DFT results

With DFT-r2SCAN, we obtain for RbGaCr2O8 in C2/m a net magnetic moment of 0.00 μB per formula unit.

With AM05, we obtain for IrCo3 in R-3m (remark: other calculations of this phase find no net moment) a net magnetic moment of 5.55 μB per formula unit.

With DFT-r2SCAN, we obtain for Fe3Pd4 in C2/m a net magnetic moment of 10.58 μB per formula unit.

With DFT-r2SCAN, we obtain for olivine-type Er$_{2}$ZnS$_{4}$ (remark: 4f moments left out) a net magnetic moment of 0.00 μB per formula unit.

With DFT-r2SCAN, we obtain for TlCoPuS$_{3}$ in P2$_{1}$/m a net magnetic moment of 0.00 μB per formula unit.

With DFT-r2SCAN, we obtain for wolframite-type InVO$_{4}$ in P2/c a net magnetic moment of 0.00 μB per formula unit.

With DFT-r2SCAN, we obtain for MgCdSn$_{2}$P$_{4}$ in I$\bar{4}$ a net magnetic moment of 0.00 μB per formula unit.

Calculations on CuPS in Pna2$_{1}$ with DFT-r2SCAN yield a net magnetic moment of 0.00 μB per formula unit.

Calculations on GdCoGe$_{3}$ in I4mm with DFT-r2SCAN (remark: other calculations of this phase find no net moment) yield a net magnetic moment of 6.96 μB per formula unit.

Calculations on LaB9 in P-3m1 with r²SCAN+rVV10 yield a net magnetic moment of 0.00 μB per formula unit.

Calculations on Rb$_{5}$RhTeO$_{2}$ in P4/mmm with DFT-r2SCAN (remark: another spin order may be lower) yield a net magnetic moment of 2.00 μB per formula unit.

With DFT-r2SCAN, we obtain for Cu$_{4}$Rh$_{2}$Ti$_{5}$Al in I4mm (remark: another spin order may be lower) a net magnetic moment of 3.60 μB per formula unit.